[DFT-r2SCAN] Sr4RhNbO8 [Cmmm, no. 65]: phonon free energy at 50 K = 56 meV atom⁻¹, phonon free energy at 100 K = 54 meV atom⁻¹, phonon free energy at 200 K = 42 meV atom⁻¹, phonon free energy at 298 K = 21 meV atom⁻¹, phonon free energy at 600 K = -80 meV atom⁻¹, phonon free energy at 1000 K = -270 meV atom⁻¹
[r2SCAN+rVV10] amorphous As32Ge10S58 (remark: a learned potential made the glass; its conductivities tend to be high): Cahill-Pohl lower limit to the thermal conductivity at 300 K = 0.32 W m-1 K-1, glass-limit thermal conductivity from Cahill's formula for T ≫ ΘD = 0.33 W m-1 K-1, longitudinal elastic wave speed = 2.58 km s⁻¹, shear wave velocity = 1.39 km s⁻¹
[DFT-HSE06] Al0.25Ga0.75As/GaAs(001) heterojunction with an interfacial Se_As defect, 1.56×10¹⁴ per cm²: energy at the As site in bulk GaAs relative to the main interface site = 0.04 eV, substitutional impurity energy on the arsenic site in the second atomic plane of GaAs, referenced to the principal interface site = 0.04 eV, total energy with the impurity replacing As in the first atomic layer of Al0.25Ga0.75As minus that with it at the main interface site = 0.00 eV, energy at the As site in bulk Al0.25Ga0.75As relative to the main interface site = -0.01 eV
[DFT-r2SCAN] Ca2Pd3Si5 [Ibam, no. 72]: unscreened free-carrier plasma energy ħω_p = 3.65 eV, lowest unscreened intraband plasma energy over electric-field directions = 3.00 eV, energy of the lowest plasmon mode = 16.60 eV, plasmonic figure of merit −ε′/ε″ at 633 nm = 0.32, solar energy absorption of an opaque layer = 40 %, daylight transmittance of a 10 nm film = 34 %
[r2SCAN+rVV10] D03 LaMg3(110)/cubic In2O3(110) (remark: this method failed a lab check: work of separation): work of separation (WoS) = 3.04 J m-2
[r2SCAN with HSE06 band edges] BaPdTeO6 [P312, no. 149], Te_i center (remark: further charges may be stable): (0/+1) defect level above the top of the valence band = 2.14 eV, (0/+1) defect level below the bottom of the conduction band = 1.18 eV
[DFT-r2SCAN] LaNi2Ir [R3m, no. 160]: unscreened free-carrier plasma energy ħω_p = 3.52 eV, lowest unscreened intraband plasma energy over electric-field directions = 2.30 eV, energy of the lowest plasmon mode = 9.05 eV, plasmonic figure of merit −ε′/ε″ at 633 nm = 0.09, solar energy absorption of an opaque layer = 41 %, daylight transmittance of a 10 nm film = 25 %
[r2SCAN+rVV10] C9H13EuN4O9 [P-1]: average Bader volume of Eu = 14.9 Å3, average Bader volume of C = 8.2 Å3, average Bader volume of O = 15.9 Å3, average Bader volume of N = 12.6 Å3, average Bader volume of H = 2.7 Å3